Calculated properties

[DFT-r2SCAN] ScNi2Ga2 [I4/mmm]: cell volume (Z = 4) = 296.8 Å³
[PET-OMat-S (machine-learned potential)] TaCrN2 [P-6]: cell volume (12 atoms) = 123.4 Å³, volume per atom = 10.29 Å³
[DFT-r2SCAN] Hf3Ge3N8 [R-3m, no. 166]: cell volume (hexagonal axes, 42 atoms) = 489.9 Å³, volume per atom = 11.66 Å³
[Tersoff (force field)] GeSi3 [P-6m2]: cell volume (8 atoms) = 165.1 Å³
[DFT-PBE] B4SbN3 [P-43m, no. 215]: cell volume = 70.86 Å³, number of atoms in the cell = 8, volume per atom = 8.858 Å³
[DFT-PBEsol] RbLiSO4 [F-43m, no. 216]: cell volume = 459.0 Å³, number of atoms in the cell = 28, volume per atom = 16.39 Å³
[DFT-r2SCAN] KFe2Se3 [Cmcm, no. 63]: cell volume (24 atoms) = 625.0 Å³
[PET-OMat-S (machine-learned potential)] SrSiAs2 [I-42d, no. 122]: cell volume (16 atoms) = 415.6 Å³
[DFT-PBEsol] SbAlNAs [P3m1, no. 156]: cell volume (4 atoms) = 80.55 Å³
[rigid-ion Morse (force field)] MgZnO2 [R-3m, no. 166]: cell volume (hexagonal axes) = 111.4 Å³, number of formula units Z = 3
[DFT-PBEsol] Zr5CN4 [C2/m]: cell volume (Z = 2) = 240.1 Å³
[DFT-r2SCAN] Rh3CuAl4 [P4/mmm, no. 123]: cell volume (8 atoms) = 105.1 Å³
[SOGGA] Sr4SbAsBr2 [I-4m2]: cell volume (16 atoms) = 527.4 Å³
[SevenNet-0 (machine-learned potential)] Nb3Co8Al [Pmmm]: cell volume (12 atoms) = 149.7 Å³
[DFT-PBEsol] Na6Al2As3P [Cm]: cell volume = 564.1 Å³, number of formula units Z = 2
[DFT-PBE] CuAl2-type CrSb2: cell volume = 246.0 Å³, number of atoms in the cell = 12, volume per atom = 20.50 Å³
[DFT-r2SCAN] Pd6B [Pmn21, no. 31]: cell volume = 195.4 Å³, number of formula units Z = 2
[DFT-r2SCAN] Li4ScIn3Si8O24 [P2, no. 3]: cell volume = 448.4 Å³, number of formula units Z = 1, volume per atom = 11.21 Å³
[DFT (LDA)] SnCdSeTe [P4mm, no. 99]: cell volume = 105.4 Å³, number of formula units Z = 1
[HSE06+D3] CdGa2Se2S2 [R-3m, no. 166]: cell volume (hexagonal axes) = 475.9 Å³, number of formula units Z = 3, volume per atom = 22.66 Å³
[r²SCAN+rVV10] Tl2CdSnSe4 [I-42m, no. 121]: cell volume = 445.6 Å³, number of atoms in the cell = 16
[r²SCAN+rVV10] NbCo2As3 [Pmn21]: cell volume = 1050 Å³, number of atoms in the cell = 72, volume per atom = 14.59 Å³
[DFT-r2SCAN] chalcopyrite AgInS2 [I-42d]: cell volume (16 atoms) = 393.4 Å³
[PET-OMAD-S (machine-learned potential)] MgHgZnTe3 [Imm2]: cell volume = 382.8 Å³, number of atoms in the cell = 12
[DFT-PBE] CdHgZn2S4 [P3m1, no. 156]: cell volume = 186.1 Å³, number of formula units Z = 1
[r²SCAN+rVV10] CaSnTeSe [P4/nmm]: cell volume = 234.2 Å³, number of atoms in the cell = 8
[PET-MAD-S 1.6 (machine-learned potential)] Hg2InGa4 [C2/m, no. 12]: cell volume = 298.6 Å³, number of formula units Z = 2
[MACE-MPA-0 (machine-learned potential)] ZrSi2-type HfGe2: cell volume (12 atoms) = 214.1 Å³, volume per atom = 17.84 Å³
[r²SCAN+rVV10] Cu2HgI4 [P-42m, no. 111]: cell volume = 227.0 Å³, number of atoms in the cell = 7
[r²SCAN+U] K2Ti2O5 [Fdd2, no. 43]: cell volume (72 atoms) = 1351 Å³
[DFT-r2SCAN] NaEuPO4 [P-3m1, no. 164]: cell volume (14 atoms) = 183.7 Å³
[Vashishta (force field)] 36H-SiC [P3m1]: cell volume = 742.5 Å³, number of formula units Z = 36